Computed values

Sc3FeC4/3C-SiC(001) by r2SCAN with HSE06 band edges (remark: this method failed its lab check) → electron barrier 0.18 eV, hole barrier 2.04 eV
CaSi/Si(001), with segregated Mo by r2SCAN with HSE06 band edges (remark: this method failed its lab check) → electron barrier 0.66 eV, hole barrier 0.46 eV
amorphous Si0.8Ba0.2O1.8/4H-SiC heterojunction by r2SCAN with hybrid band edges (remark: a learned potential made the glass; this method failed a lab check: barrier for electrons) → electron barrier 2.246 eV
film of FeAl6(111) on TaBO4(110) by r2SCAN+rVV10 with HSE06 band edges (remark: this method failed a lab check: a barrier's change between two metals on one substrate) → electron barrier 0.81 eV, hole barrier 4.48 eV
Dy/BeTe(001) by r2SCAN with HSE06 band edges (remark: this method failed a lab check: a barrier's change between two contacts on one III–V crystal; this method failed a lab check: a barrier's change between two nitrides or other such compounds on Si or Ge; 4f levels left out) → electron barrier 0.85 eV, hole barrier 1.55 eV
La3Sn7 on Si(111) by r2SCAN with HSE06 band edges (remark: this method failed its lab check) → electron barrier 0.55 eV, hole barrier 0.57 eV
Ti2Cu3 on c-BN(001) by r2SCAN with HSE06 band edges (remark: this method failed its lab check) → electron barrier 2.91 eV, hole barrier 2.87 eV
film of CoAl(110) on WS2(0001) by r2SCAN+rVV10 with HSE06 band edges (remark: this method failed a lab check: a barrier's change between two metals on one substrate) → electron barrier 0.65 eV, hole barrier 0.85 eV
film of IrO2(101) on B6O(10-11) by r2SCAN+rVV10 with HSE06 band edges (remark: this method failed a lab check: a barrier's change between two metals on one substrate) → electron barrier 1.93 eV, hole barrier 0.878 eV
SnS2 monolayer supported on PtTe by r2SCAN+rVV10 with HSE06 band edges (remark: this method failed a lab check: a barrier's change between two contacts, against spectra) → electron barrier 0.258 eV, hole barrier 2.21 eV
Zr3Ga2/diamond(110) by r2SCAN with HSE06 band edges (remark: this method failed its lab check) → electron barrier 4.24 eV, hole barrier 1.05 eV
Pm-3m YMg(110) on Pmc21 AlInN2(100) [wurtzite (11-20)] by r2SCAN+rVV10 with HSE06 band edges (remark: this method failed a lab check: a barrier's change between two metals on one substrate) → electron barrier 0.261 eV, hole barrier 2.25 eV
Pm-3m NdHg(111) on P-3m1 ZrS2(0001) by r2SCAN+rVV10 with HSE06 band edges (remark: this method failed a lab check: a barrier's change between two metals on one substrate; 4f levels left out) → electron barrier 0.29 eV, hole barrier 1.38 eV
Pt7Cu/Si(111) by r2SCAN with HSE06 band edges (remark: this method failed its lab check) → electron barrier 0.65 eV, hole barrier 0.47 eV
Re on CdZnTe2(001) by r2SCAN with HSE06 band edges (remark: this method failed a lab check: a barrier's change between two contacts on one III–V crystal; this method failed a lab check: a barrier's change between two nitrides or other such compounds on Si or Ge) → electron barrier 0.92 eV, hole barrier 0.56 eV
P63/mmc Ru(10-10) on P2/c ZnWO4(010) by r2SCAN+rVV10 with HSE06 band edges (remark: this method failed a lab check: a barrier's change between two metals on one substrate) → electron barrier 0.637 eV, hole barrier 3.71 eV